DFT results

Q: What does DFT-r2SCAN give for Ni4PtGa (space group Imma)?
A: The ΔH_f is -0.14 eV atom⁻¹.